monoclinic MoO2 [C2/m, no. 12] was studied in r2SCAN, where its unit cell volume equals 220.2 Å³ and its number of formula units Z equals 6.
Within r2SCAN+U, orthorhombic TmYCr2O8 [F222, no. 22] is found to have a cell volume V of 619.2 Å³ and a number of formula units Z of 4.
tetragonal Li4ZrS4 [I-42m, no. 121] was studied in HSE12s, where its unit cell volume (Z = 2) equals 395.1 Å³.
rhombohedral HgMnCl4 [R-3m, no. 166] was studied in r2SCAN+U+rVV10, where its volume of the conventional unit cell (hexagonal axes, 18 atoms) equals 434.9 Å³.
Within r2SCAN, monoclinic NaSr2NpO6 [P21/c, no. 14] is found to have a cell volume (Z = 2) of 297.4 Å³ and a volume per atom of 14.87 Å³.
PdCu2In [P4/mmm] was studied in vdW-DF3-opt1, where its unit cell volume (4 atoms) equals 57.46 Å³.
monoclinic Ge2Sb2S5 [Cm, no. 8] was studied in PET-OMat-S (machine-learned potential), where its unit cell volume equals 446.3 Å³ and its number of formula units Z equals 2.
tetragonal IrCoCuAl3 [P4mm, no. 99] was studied in PBEsol, where its conventional cell volume equals 75.15 Å³ and its number of formula units Z equals 1.
tetragonal Ca2SiB2O7 [P-421m, no. 113] was studied in r2SCANh, where its unit cell volume equals 241.0 Å³ and its number of atoms in the cell equals 24.
Within r2SCAN, tetragonal Ta2Al3 [P4/m, no. 83] is found to have a volume of the unit cell (10 atoms) of 162.0 Å³.
Within PET-MAD-S 1.6 (machine-learned potential), orthorhombic LuZr4In [Cmmm, no. 65] is found to have a volume of the conventional unit cell of 285.0 Å³ and a number of atoms in the cell of 12.
Within BEEF-vdW, NbFe6Ga5 [Cmmm] is found to have a unit cell volume (Z = 2) of 309.1 Å³ and a volume per atom of 12.88 Å³.
Within PBEsol, rhombohedral La2CoRhO6 [R-3, no. 148] is found to have a conventional cell volume (hexagonal axes) of 355.2 Å³ and a number of atoms in the cell of 30.
Within PET-MAD-S 1.6 (machine-learned potential), rock-salt LiCl [Fm-3m] is found to have a unit cell volume (8 atoms) of 134.2 Å³.
scheelite ThGeO4 was studied in HSE06, where its unit cell volume (24 atoms) equals 304.3 Å³.
Within optB86b-vdW, monoclinic Au4P2S6 [C2/m, no. 12] is found to have a unit cell volume of 591.4 Å³ and a number of atoms in the cell of 24.
Within PET-OMAD-S (machine-learned potential), trigonal MgZn5S3Te3 [P3m1, no. 156] is found to have a unit cell volume of 289.3 Å³ and a number of formula units Z of 1.
rhombohedral Cr7Ag6O14 [R-3, no. 148] was studied in PBE+U, where its cell volume V (hexagonal axes, Z = 3) equals 972.8 Å³ and its volume per atom equals 12.01 Å³.
CsCu2S2 [P4/mbm] was studied in r2SCAN+rVV10, where its unit cell volume equals 266.9 Å³ and its number of atoms in the cell equals 10.
Ni4AgCuSb2 [P4/mmm] was studied in LDA, where its unit cell volume (Z = 1) equals 106.9 Å³.
Within PBE, antifluorite Li2Se [Fm-3m, no. 225] is found to have a volume of the unit cell (12 atoms) of 216.9 Å³ and a volume per atom of 18.07 Å³.
Within PBEsol, tetragonal Cu2ZnBr4 [I-42m, no. 121] is found to have a unit cell volume (Z = 2) of 342.1 Å³ and a volume per atom of 24.44 Å³.
Within r2SCAN+rVV10, trigonal Ga4Sb3Se4 [P312, no. 149] is found to have a volume of the unit cell (22 atoms) of 646.6 Å³.
hexagonal AsI3 [P63/mmc, no. 194] was studied in r2SCAN+D4, where its unit cell volume (8 atoms) equals 364.6 Å³ and its volume per atom equals 45.58 Å³.
cubic Cs2AgYBr6 [Fm-3m, no. 225] was studied in PBE, where its cell volume equals 1480 Å³, its number of formula units Z equals 4 and its volume per atom equals 36.99 Å³.
Within r2SCANh, orthorhombic Mo2As2O9 [Pbcn, no. 60] is found to have a cell volume of 711.4 Å³, a number of formula units Z of 4 and a volume per atom of 13.68 Å³.
cubic Li2CuSb [F-43m, no. 216] was studied in r2SCAN+rVV10, where its unit-cell volume equals 246.7 Å³, its number of formula units Z equals 4 and its volume per atom equals 15.42 Å³.
tetragonal CaNi2SiAs [I4mm, no. 107] was studied in r2SCAN, where its cell volume equals 155.8 Å³, its number of formula units Z equals 2 and its volume per atom equals 15.58 Å³.
β-tin Si [I41/amd, no. 141] was studied in r2SCAN, where its volume of the unit cell (4 atoms) equals 61.04 Å³.
tetragonal CdCoO2 [P4/mmm, no. 123] was studied in PET-OMat-S (machine-learned potential) (remark: not the ground state), where its unit cell volume (4 atoms) equals 48.11 Å³.
Bi-I was studied in PBE+D3, where its unit cell volume (hexagonal axes) equals 215.1 Å³ and its number of atoms in the cell equals 6.
tetragonal RhPdNi2Ge2 [P4mm, no. 99] was studied in r2SCAN, where its volume of the unit cell (Z = 1) equals 79.10 Å³ and its volume per atom equals 13.18 Å³.